Computed values

Ir2PdSi2 in P-3m1, #164 was studied in LDA, where its unit-cell volume (5 atoms) equals 70.38 Å³. tripotassium orthovanadate in I-42m, #121 was studied in r2SCAN, where its volume of the conventional unit cell equals 321.6 Å³ and its number of atoms in the cell equals 16. Within PBE, Rb2GeSe3 in C2/m, #12 is found to have a unit cell volume of 882.0 Å³ and a number of formula units Z of 4. NbFe2AlC2 in P63/mmc was studied in PBEsol, where its cell volume equals 128.4 Å³ and its number of atoms in the cell equals 12. SiBr2 in Pnma was studied in optB86b-vdW, where its volume of the unit cell equals 373.6 Å³ and its number of formula units Z equals 4. Within r2SCAN, ordered Mg0.5Zn0.5GeO3 in Cm, #8 is found to have a volume of the conventional unit cell (20 atoms) of 215.1 Å³ and a volume per atom of 10.76 Å³. Within HSE06, Li2CsF3 in Immm, #71 is found to have a unit-cell volume of 164.0 Å³ and a number of atoms in the cell of 12. Within PET-OMAD-S (machine-learned potential), zinc-blende BP in F-43m is found to have a volume of the unit cell (Z = 4) of 92.28 Å³. Within BEEF-vdW, GaSb3Se4Te2 in R3m, #160 is found to have a volume of the unit cell (hexagonal axes, Z = 3) of 902.4 Å³. Al4YCe in F-43m, #216 was studied in PET-OMat-S (machine-learned potential), where its unit cell volume equals 497.9 Å³, its number of atoms in the cell equals 24 and its volume per atom equals 20.75 Å³. InTaHf2C in P4/mmm, #123 was studied in SCAN, where its volume of the unit cell (Z = 1) equals 86.33 Å³. Within r2SCAN, Bi2Ba2O5 in Pnma, #62 is found to have a cell volume (Z = 4) of 773.5 Å³ and a volume per atom of 21.49 Å³.